Computed values

* SrCr2C2 (I4/mmm), +1% biaxial strain in the (001) plane: PBEsol+DMFT electronic specific heat coefficient 21.450 mJ/(mol K²)
* LaRuIrAsP (C222): PBEsol+DMFT electronic specific heat coefficient 4.700 mJ/(mol K²)
* Ba6PdAg2Au (P21/c): r²SCAN energy above the hull (EAH) 28 meV per atom, crystal binding energy relative to isolated atoms 2.93 eV atom⁻¹, electronic DOS g(E_F) 0.66 per eV per atom, unenhanced Sommerfeld coefficient γ 15.5 mJ/(mol K²), mass per unit volume 5.27 g/cc, E_form (SOC) -0.379 eV atom⁻¹
* ScTiPd4 (Cmcm): r²SCAN energy above the hull (EAH) 45 meV per atom, crystal binding energy relative to isolated atoms 4.92 eV atom⁻¹, electronic DOS g(E_F) 0.54 per eV per atom, unenhanced Sommerfeld coefficient γ 7.62 mJ/(mol K²), mass per unit volume 9.11 g/cc
* Co2AlSi2 (P-3m1), +1.5% biaxial strain in the (10-10) plane, other dimensions held: PBEsol+DMFT electronic specific heat coefficient 4.030 mJ/(mol K²)
* FeCo5 (Cmmm): r²SCAN energy above the hull (EAH) 59 meV per atom, crystal binding energy relative to isolated atoms 4.73 eV atom⁻¹, electronic DOS g(E_F) 0.57 per eV per atom, unenhanced Sommerfeld coefficient γ 8.10 mJ/(mol K²), mass per unit volume 8.83 g/cc
* V5S4 (I4/m): PBEsol+DMFT electronic specific heat coefficient 18.900 mJ/(mol K²)
* Sc2CSe (P63/mmc): r²SCAN energy above the hull (EAH) 0.0 meV per atom, crystal binding energy relative to isolated atoms 5.94 eV atom⁻¹, electronic DOS g(E_F) 0.05 per eV per atom, unenhanced Sommerfeld coefficient γ 0.48 mJ/(mol K²), mass per unit volume 4.59 g/cc